| Crystal | Symmetry | System | Functional | Result |
|---|---|---|---|---|
| ZnGeAsP | I212121 | at 600 K | DFT (r2SCAN) | κph 10 W/m-K; lattice thermal conductivity κ_pure of isotopically pure material 10 W/m-K; phonon thermal conductivity κph in grains of size 100 nm 4.7 W/m-K; lattice thermal diffusivity (D_lat) 5.4 mm²/s; CV per unit volume 1.91 MJ/(m³ K); anharmonic phonon line width in % of frequency (heat-capacity-weighted average) 1.8 |
| ScAlSb2S6 | R3m | - | HSE06+D3(BJ) | lowest zone-centre optic mode frequency (negative when imaginary) 25.87 cm^-1 |
| Ba2InO3F | P4/nmm | holes | HSE06 + SOC | maximum power factor per unit relaxation time (PF/τ) at 300 K 8.4 ×10¹⁰ W/(m K² s); maximum power factor per unit relaxation time (PF/τ) at 600 K 15 ×10¹⁰ W/(m K² s); maximum power factor per unit relaxation time (PF/τ) at 900 K 22 ×10¹⁰ W/(m K² s) |
| Au4Ag2Cd3 | C2/m, no. 12 | biaxially strained by -0.8% in the (010) plane | HSE12s | volume per atom 18.7 Å³ per atom |